1. trigonal O₆Os₂Pb (P3̄1m): DFT (r2SCAN) crystal density 9.03 g cm⁻³, ΔE vs. competing phases 45 meV/atom, crystal binding energy relative to isolated atoms 5.18 eV per atom